cubic Sc<sub>3</sub>Zn<sub>3</sub>O (#227) by r2SCAN -> shear modulus 82.4 GPa, Young's modulus 198 GPa, Poisson ratio 0.20, density 5.40 g/cm³, hydrostatic bulk modulus 111 GPa, universal anisotropy index 0.02
monoclinic Hf(AsO<sub>4</sub>)F (#12), n-type carriers by r2SCAN + SOC -> highest power factor over relaxation time (300 K) 12 ×10¹⁰ W/(m K² s), highest power factor over relaxation time (600 K) 25 ×10¹⁰ W/(m K² s), highest power factor over relaxation time (900 K) 33 ×10¹⁰ W/(m K² s)
orthorhombic Rh<sub>5</sub>Si<sub>3</sub> (#55) by r2SCAN -> elastic constant (C11) 260 GPa, elastic constant (C12) 143 GPa, elastic constant (C13) 203 GPa, elastic constant (C22) 242 GPa, elastic constant (C23) 202 GPa, elastic constant (C33) 396 GPa
LaPO4 (P6222), at 600 K by r2SCAN -> lattice thermal conductivity (a) 1.8 W/(m K), lattice thermal conductivity (b) 1.8 W/(m K), lattice thermal conductivity (c) 3.1 W/(m K)
tetragonal YFe<sub>2</sub>P<sub>2</sub> (#139) by r2SCAN (remark: The state that began with all its spins parallel has lost its moments, and lies 7.1 meV per spin above this order in r2SCAN, which is far less than parallel spins do in the model. So its spins don't follow the model, and none of these values can be relied on) -> mean field temperature 676 K, Curie Weiss temperature -1210 K, magnon bandwidth 428 meV
MnVN (P4/nmm) by r2SCAN -> formation energy -0.8 eV/atom
rhombohedral Rb<sub>2</sub>K<sub>2</sub>CdAs<sub>2</sub> (#166) by r2SCAN+rVV10 -> energy above hull 6 meV/atom, cohesive energy 2.08 eV/atom, density 3.05 g/cm³
orthorhombic MnIrSi (#62) by r2SCAN -> mean energy of a set of vacancies 2.05 eV
La2FeSn4 (Amm2) by r2SCAN -> nearest neighbours (Fe–Sn) 2.56 Å, nearest neighbours (Sn–Sn) 2.97 Å, nearest neighbours (La–Sn) 3.35 Å
P4/nmm LaOF(100) on I4/mmm Bi2O2Se(103) by r2SCAN+rVV10 -> work of separation 0.685 J/m², shortest distance across 2.24 Å, interface dipole -1.13 eV
tetragonal TaRhCoZn (#119) by MACE-MPA-0 (machine-learned potential) -> formation energy -0.4 eV/atom
VSbTe4 (C2/m) by r2SCAN+rVV10 -> elastic constant (C44) 27.6 GPa, elastic constant (C55) 13.7 GPa, elastic constant (C66) 4.9 GPa, elastic constant (C15) -4.2 GPa, elastic constant (C25) -2.5 GPa, elastic constant (C35) -7.0 GPa
hexagonal cobalt monogermanide (#194) by r2SCAN -> plasma frequency 5.74 eV, rms Fermi velocity 5.60 ×10⁵ m/s, resistivity times mean free path 8.68 ×10⁻¹⁶ Ω m², lowest plasma frequency 4.46 eV, highest plasma frequency 6.29 eV, resistivity times mean free path along best axis 7.40 ×10⁻¹⁶ Ω m²
monoclinic La<sub>4</sub>RhPtAu<sub>2</sub> (#10) by r2SCAN -> reflectance (450 nm) 39 %, reflectance (550 nm) 63 %, reflectance (633 nm) 76 %, reflectance (650 nm) 76 %
trigonal YHfSbO<sub>6</sub> (#163), hole-type charge carriers by r2SCAN + SOC (remark: The holes are so heavy that they may hop rather than move in bands, which the calculation assumes) -> Seebeck coefficient at 300 K (doping 1e+18 per cm³) 826 μV/K, Seebeck coefficient at 300 K (doping 1e+19 per cm³) 627 μV/K, Seebeck coefficient at 300 K (doping 1e+20 per cm³) 429 μV/K, Seebeck coefficient at 300 K (doping 1e+21 per cm³) 232 μV/K
monoclinic Sc<sub>3</sub>Au<sub>4</sub>Ga<sub>7</sub> (#12) by PBEsol -> magnetic moment 0.0 μB/atom
rhombohedral Y<sub>2</sub>CSe (#160) by PBEsol (remark: doubtful: the gap is so narrow that the bands may be inverted) -> hole mass (harmonic mean over directions) 0.536 m_e
Mg5CuGa4 (P4/mmm) by r2SCAN -> field gradient Vzz (Cu) 1.27 ×10²¹ V/m², field gradient's asymmetry (Cu) 0.00, quadrupole coupling size (Cu) 6.78 MHz, highest NQR line (Cu) 3.39 MHz
orthorhombic PbInBr<sub>2</sub>F (#59) by r2SCAN shifted to the HSE06 gap + SOC -> refractive index at long wavelengths 2.30, electronic permittivity 5.27, refractive index at 589 nm 2.50, birefringence at long wavelengths 0.162, birefringence at 589 nm 0.223, onset of direct absorption at 1 per μm 2.70 eV
cubic LuZrPd<sub>6</sub> (#225) by r2SCAN -> density 11.57 g/cm³, energy above competing phases 6 meV/atom, cohesive energy 5.23 eV/atom, states at Fermi level 0.15 per eV per atom
CaEu2AsCl3 (P4/mmm) by r2SCAN+rVV10 -> colour CIELAB (L*) 49, colour CIELAB (a*) -1, colour CIELAB (b*) 2, colour CIELAB (C*) 2
tetragonal BaSrCa<sub>2</sub>Au (#123) by r2SCAN -> absorption of a small sphere in water (400 to 700 nm) 59 μm²/μm³, absorption of a small sphere in water (700 to 1350 nm) 7.3 μm²/μm³
R-3m Bi2Se3(0001) on P4mm BaTiO3(110) by r2SCAN+rVV10 with HSE06 band edges -> valence offset (film less substrate) 1.07 eV
tetragonal NaAgTlPO<sub>4</sub> (#82), at the lattice parameters of KNaTlPO<sub>4</sub> by HSE06+BSE -> binding energy of the lowest direct exciton 1.112 eV, refractive index at 589 nm with excitons 2.041
tetragonal Zn<sub>2</sub>GeSiP<sub>4</sub> (#82), As<sub>Si</sub> defect by r2SCAN with HSE06 band edges -> emission width at 300 K (hole capture at charge 0) 0.25 eV
tetragonal CsTlMnCl<sub>4</sub> (#129) by r2SCAN+U+rVV10 -> calculated least direct gap 4.25 eV, calculated band gap with spin-orbit coupling 3.89 eV
monoclinic Zn<sub>2</sub>Si<sub>2</sub>AsP<sub>3</sub> (#5), hole-type charge carriers by r2SCAN + SOC -> Seebeck coefficient at 600 K (doping 1e+18 per cm³) 597 μV/K, Seebeck coefficient at 600 K (doping 1e+19 per cm³) 402 μV/K, Seebeck coefficient at 600 K (doping 1e+20 per cm³) 229 μV/K, Seebeck coefficient at 600 K (doping 1e+21 per cm³) 99 μV/K
trigonal Sn<sub>2</sub>Sb<sub>2</sub>Te<sub>5</sub> (#164) by r2SCAN + SOC (remark: The undoped crystal's own electrons and holes change the coefficient by 10 μV/K or more up to 10¹⁹ per cm³ at 300 K, up to 10²⁰ at 600 K and up to 10²⁰ at 900 K, and the second set's often at heavier doping and lower temperature too. Those values hang on the overlap, and on giving electrons and holes the same relaxation time. r2SCAN can close a real gap) -> undoped Seebeck coefficient with scattering by density of states (300 K) 65 μV/K, undoped Seebeck coefficient with scattering by density of states (600 K) 54 μV/K, undoped Seebeck coefficient with scattering by density of states (900 K) 46 μV/K
tetragonal MgCd<sub>2</sub>ZnTe<sub>4</sub> (#111) by HSE06 -> calculated band gap 2.0 eV
orthorhombic yttrium sulfide (#62) by r2SCAN -> energy above hull 17 meV/atom, cohesive energy 5.81 eV/atom, density 4.20 g/cm³ [lab value: Y2S3 (P21/m): cohesive energy = 5.91 eV per atom (heats of formation); Y2S3 (monoclinic, P21/m): density = 3.87 g/cm³ (theoretical density)]
monoclinic Cu₂ZnGeS₃Te (Cm), neutral Zn-on-Te antisite, 32-atom supercell, referenced to the pure elements by HSE06 (remark: doubtful: it includes the strain energy of another functional's geometry) -> formation energy 1.9 eV
triclinic C<sub>14</sub>H<sub>15</sub>NO<sub>5</sub> (#1) by r2SCAN + SOC -> valence spin splitting 0.00 meV, conduction spin splitting 0.00 meV